With a dielectric-dependent hybrid + spin-orbit coupling, we obtain for a SrTi0.75Zr0.25O3/AgSb0.5Nb0.5O3 heterostructure (substrate: AgSb0.5Nb0.5O3(001)) a valence band offset (SrTi0.75Zr0.25O3 relative to AgSb0.5Nb0.5O3) of -0.479 eV, a calculated E_g(SrTi0.75Zr0.25O3) of 3.718 eV and a calculated E_g(AgSb0.5Nb0.5O3) of 3.405 eV.

Calculations on GaSb/ZnTe on GaSb(110) with HSE06 + spin-orbit coupling yield a valence band offset (GaSb relative to ZnTe) of 0.782 eV, a calculated E_g(GaSb) of 0.593 eV and a calculated E_g(ZnTe) of 1.953 eV. As measured, the interface of GaSb with ZnTe has a valence band offset of 0.34 eV (in size, crystalline ZnTe on GaSb(110), photoemission).

With a dielectric-dependent hybrid + spin-orbit coupling, we obtain for a Pb0.5Sr0.5HfO3/KSb0.25Ta0.75O3 heterostructure (substrate: KTaO3(001)) a valence band offset (Pb0.5Sr0.5HfO3 relative to KSb0.25Ta0.75O3) of 1.238 eV, a calculated E_g(Pb0.5Sr0.5HfO3) of 3.877 eV and a calculated E_g(KSb0.25Ta0.75O3) of 4.103 eV.

Calculations on an In0.25Al0.75As0.375P0.625/Zn0.25Cd0.625Mg0.125S heterostructure (substrate: GaAs(110)) with HSE06 + spin-orbit coupling yield a valence band offset (In0.25Al0.75As0.375P0.625 relative to Zn0.25Cd0.625Mg0.125S) of 1.08 eV, a calculated E_g(In0.25Al0.75As0.375P0.625) of 2.01 eV and a calculated E_g(Zn0.25Cd0.625Mg0.125S) of 2.55 eV.

Calculations on a BaTi0.75Sn0.25O3/SrSnO3 heterostructure (substrate: BaTi0.75Sn0.25O3(001)) with a dielectric-dependent hybrid + spin-orbit coupling yield a valence band offset (BaTi0.75Sn0.25O3 relative to SrSnO3) of 0.667 eV, a calculated E_g(BaTi0.75Sn0.25O3) of 3.47 eV and a calculated E_g(SrSnO3) of 4.36 eV.

Calculations on a CaSnO3/SrTiO3 heterostructure (substrate: SrTiO3(001)) with a dielectric-dependent hybrid + spin-orbit coupling yield a valence band offset (CaSnO3 relative to SrTiO3) of -1.109 eV, a calculated E_g(CaSnO3) of 5.189 eV and a calculated E_g(SrTiO3) of 3.447 eV.

Calculations on a LaScO3/PbTi0.5Hf0.5O3 heterostructure (substrate: PbTi0.5Hf0.5O3(001)) with a dielectric-dependent hybrid + spin-orbit coupling yield a valence band offset (LaScO3 relative to PbTi0.5Hf0.5O3) of -0.939 eV, a calculated E_g(LaScO3) of 6.181 eV and a calculated E_g(PbTi0.5Hf0.5O3) of 3.279 eV.

Calculations on K0.5Ag0.5Ta0.5Nb0.5O3/LaGaO3 on K0.5Ag0.5Ta0.5Nb0.5O3(001) with a dielectric-dependent hybrid + spin-orbit coupling yield a valence band offset (K0.5Ag0.5Ta0.5Nb0.5O3 relative to LaGaO3) of 0.335 eV, a calculated E_g(K0.5Ag0.5Ta0.5Nb0.5O3) of 3.114 eV and a calculated E_g(LaGaO3) of 5.561 eV.